{"compound": "AlGaN2(000-1) contacted by TaB2", "method": "DFT-r2SCAN", "interface energy [J/m²]": -0.15}
{"compound": "ZnO(000-1) contacted by NbSn2", "method": "DFT-r2SCAN", "interface energy [J/m²]": -0.55}
{"compound": "MoIr3 on GaN(000-1)", "method": "DFT-r2SCAN", "interface energy [J/m²]": 1.62}
{"compound": "Ga2AsSb(110) contacted by WRh3", "method": "DFT-r2SCAN", "interface energy [J/m²]": 0.31}